Computed values

PET-OMat-S (machine-learned potential) gives Pb2SnTiO6 (R3m) a volume of the conventional unit cell (hexagonal axes) of 405.9 Å³ and a number of formula units Z of 3.

PET-MAD-S 1.6+D3(BJ) (machine-learned potential) predicts that Mg2Zn2S3Se (R3m) has a conventional cell volume (hexagonal axes) of 517.1 Å³ and a number of formula units Z of 3.

GGA-PBEsol gives LiCu2 (P6/mmm) a unit cell volume (3 atoms) of 36.68 Å³.

r²SCAN+D4 predicts that AsClF6 (P1) has a cell volume (8 atoms) of 128.5 Å³.

DFT-LDA gives ScInS3 (Cmc21) a volume of the unit cell (20 atoms) of 440.4 Å³.

r²SCAN+U gives Ba2CuMoO6 (I4/mmm) a unit cell volume of 267.8 Å³ and a number of formula units Z of 2.

SevenNet-l3i5 (machine-learned potential) gives CoNi3Fe2 (P2/m) a cell volume of 67.34 Å³ and a number of atoms in the cell of 6.

r²SCANh gives SrCa(O2)2 (C2/m) a unit-cell volume of 154.6 Å³ and a number of atoms in the cell of 12.